Computed values

## Bi2Yb2RbCs [P4mm]
r²SCAN+rVV10 shifted to the HSE06 gap results
theoretical blueshift of the absorption onset from the bandgap: 0.13 eV
direct absorption edge (α = 10 μm⁻¹): 1.77 eV
direct absorption coefficient at 589 nm: 15 per μm
photovoltaic efficiency limit of a 0.5 μm film from direct optical transitions: 29.2 %

## PtP2(100) covered by AgCl(100)
r²SCAN+rVV10 results
work of interfacial separation: 1.26 J/m²
shortest interatomic distance across the interface: 2.39 Å
interfacial dipole energy: -0.54 eV

## SnRhMg2 [P6_3/mmc]
r2SCAN results
electronic density of states at the Fermi level N(EF): 0.33 per eV per atom

## V4SiTe4S4 [F-43m]
r2SCAN results
E_f: -0.78 eV atom⁻¹

## CrInCu2O4 [P-3m1]
r²SCAN+U results
mean Cr spin moment together with the spin it induces in its surroundings: 3 μ_B

## cubic germanium telluride, (110) face, terminated by half a layer of GeTe over GeTe, from the bulk band edges
r²SCAN+rVV10 results
surface ionization energy: 4.32 eV

## In [P63/mmc]
r2SCAN results
reflectance at a wavelength of 450 nm: 91 %
reflectance at a wavelength of 550 nm: 92 %
reflectance at a wavelength of 633 nm: 92 %
reflectance at a wavelength of 650 nm: 92 %

## ZnH6S4O16 [P2_1/c]
r²SCAN+rVV10 results
volume per atom: 10.5 Å3/atom

## AcLa5N6 [C2/m]
r²SCAN shifted to the HSE06 gap results
theoretical blueshift of the absorption onset from the bandgap: 0.22 eV
direct absorption edge (α = 10 μm⁻¹): 1.10 eV
direct absorption coefficient at 589 nm: 17 per μm
photovoltaic efficiency limit of a 0.5 μm film from direct optical transitions: 20.8 %

## La8P3SeS4 [R-3m]
r²SCAN+rVV10 results
remark: metallic, and in good metals electrons carry most of the heat
bulk-to-shear modulus ratio: 1.78
longitudinal elastic wave velocity (vl): 5.08 km/s
shear wave velocity: 2.88 km/s
average sound velocity: 3.21 km/s
Debye temperature θD: 320 K
κph,min: 0.68 W/(m·K)

## BiBaS2F [P4/nmm], (100) face, 10.3 Å film
HISS results
surface ionization energy: 4.93 eV

## Yb4Ba3O9 [R3]
r2SCAN results
magnetic polarization J: 0.18 T

## AlZn3Ag12 [P4/mmm], neutral C in an interstitial position, 32-atom cell
PBEsol results
DOS near EF (about ±0.4 eV): 0.272 states/eV per atom

## V3SiO6 [I4_1/amd]
HSE06 results
average altermagnetic splitting ⟨ΔE⟩ from HSE06: 0.002 eV

## elpasolite CrNaK2F6
r²SCAN+U results
mean Cr spin moment together with the spin it induces in its surroundings: 3 μ_B

## barium indate [Ima2]
r2SCAN results
C44: 40.9 GPa
C55: 43.4 GPa
C66: 47.2 GPa